Simulation summary

[MS2] RbMgNdHg (No. 216) (remark: not the ground state): volume of the conventional unit cell (Z = 4) = 549.1 Å³, volume per atom = 34.32 Å³
[r²SCAN] NbV2Al3 (No. 12): volume of the conventional unit cell = 179.5 Å³, number of atoms in the cell = 12, volume per atom = 14.96 Å³